Computed values

Y6PTe3S2 [C2/m] by r2SCAN+rVV10 → imaginary part of the dielectric constant due to interband transitions at 3 eV 4.5, imaginary part of the dielectric constant due to interband transitions at 5 eV 8.3
Sr2Pd3CuZn4 [P-4m2] by r2SCAN → imaginary part of the dielectric constant due to interband transitions at 0.5 eV 56, imaginary part of the dielectric constant due to interband transitions at 0.75 eV 61, imaginary part of the dielectric constant due to interband transitions at 1 eV 44, imaginary part of the dielectric constant due to interband transitions at 1.25 eV 24, imaginary part of the dielectric constant due to interband transitions at 1.5 eV 23, imaginary part of the dielectric constant due to interband transitions at 2 eV 11
Sc4Pd3Pt [R-3m] by r2SCAN → imaginary part of the dielectric constant due to interband transitions at 3 eV 3.7, imaginary part of the dielectric constant due to interband transitions at 5 eV 15
LaYPtZn [Amm2] by r2SCAN → imaginary part of the dielectric constant due to interband transitions at 3 eV 8.1, imaginary part of the dielectric constant due to interband transitions at 5 eV 6.5
tetragonal TaNbNiPt intermetallic [P4mm] by r2SCAN → imaginary part of the dielectric constant due to interband transitions at 0.5 eV 24, imaginary part of the dielectric constant due to interband transitions at 0.75 eV 39, imaginary part of the dielectric constant due to interband transitions at 1 eV 41, imaginary part of the dielectric constant due to interband transitions at 1.25 eV 28, imaginary part of the dielectric constant due to interband transitions at 1.5 eV 26, imaginary part of the dielectric constant due to interband transitions at 2 eV 27
Y3Mg3CuAgGa [P-6] by r2SCAN → imaginary part of the dielectric constant due to interband transitions at 0.5 eV 74, imaginary part of the dielectric constant due to interband transitions at 0.75 eV 60, imaginary part of the dielectric constant due to interband transitions at 1 eV 36, imaginary part of the dielectric constant due to interband transitions at 1.25 eV 25, imaginary part of the dielectric constant due to interband transitions at 1.5 eV 24, imaginary part of the dielectric constant due to interband transitions at 2 eV 18
tetragonal Ir4La2Ge3Sb [P-4m2] by r2SCAN → imaginary part of the dielectric constant due to interband transitions at 0.5 eV 28, imaginary part of the dielectric constant due to interband transitions at 0.75 eV 40, imaginary part of the dielectric constant due to interband transitions at 1 eV 32, imaginary part of the dielectric constant due to interband transitions at 1.25 eV 33, imaginary part of the dielectric constant due to interband transitions at 1.5 eV 24, imaginary part of the dielectric constant due to interband transitions at 2 eV 15